At the r²SCAN level, Sc3GaAl3N7 [R3m] (+1% uniaxial strain along [1-100]) shows a hole effective mass m$_{h}$* harmonically averaged over directions of 0.647 m_e, a ΔE vs. the undeformed cell of 1.094 meV per atom and a uniaxial stress (tension positive) of 3.747 GPa.

At the PBEsol level, ordered In$_{0.5}$Al$_{0.5}$Zn [P4/mmm] shows a lowest optical phonon frequency at Γ (imaginary shown as negative) of 23.59 cm^-1.

At the r²SCAN level, Ag$_{3}$NbS$_{2}$TeSe [Cm] (+2% biaxial strain in the (001) plane, other dimensions held) shows a static dielectric constant ε$_{0}$ of 5.7.

According to r²SCAN, a (0 1 1)-oriented U$_{3}$Ni$_{4}$Si$_{4}$ surface [Immm] (terminated by Ni over Si) has a vacuum work function of 4.16 eV.

According to r²SCAN, the Ca-Li pair ($\mathrm{Ca_{Ga}}$–$\mathrm{Li_{Ga}}$) in monoclinic gallium(III) oxide has an association energy for $\mathrm{Ca_{Ga}}^{-1}$ + $\mathrm{Li_{Ga}}^{+1}$ ⇌ ($\mathrm{Ca_{Ga}}$–$\mathrm{Li_{Ga}}$)$^{0}$ (positive = bound) of 1.10 eV, an association energy for $\mathrm{Ca_{Ga}}^{-1}$ + $\mathrm{Li_{Ga}}^{0}$ ⇌ ($\mathrm{Ca_{Ga}}$–$\mathrm{Li_{Ga}}$)$^{-1}$ (positive = bound) of 0.61 eV, an association energy for $\mathrm{Ca_{Ga}}^{-1}$ + $\mathrm{Li_{Ga}}^{-1}$ ⇌ ($\mathrm{Ca_{Ga}}$–$\mathrm{Li_{Ga}}$)$^{-2}$ (positive = bound) of 0.07 eV and an association energy for $\mathrm{Ca_{Ga}}^{-1}$ + $\mathrm{Li_{Ga}}^{-2}$ ⇌ ($\mathrm{Ca_{Ga}}$–$\mathrm{Li_{Ga}}$)$^{-3}$ (positive = bound) of -0.87 eV.

According to HSE06, MnGa2F6 [C2/c] has a theoretical bandgap of 5.38 eV.

At the r2SCAN+D3(BJ) level, YGa$_{2}$AlN$_{4}$ [Pmm2] (on the lattice of ScGa2AlN4) shows a lowest optical phonon frequency at Γ (imaginary shown as negative) of 104.7 cm^-1, a one-third of the trace of the high-frequency dielectric tensor of 5.645 and an isotropically averaged refractive index n(λ → ∞) of 2.376.

At the r2SCAN+rVV10 level, 1L-MoTeS/1L-GaS shows an adhesion energy of 15.11 meV/Å^2, a d$_{interlayer}$ of 3.421 Å and an interface dipole Δ of 0.096 eV.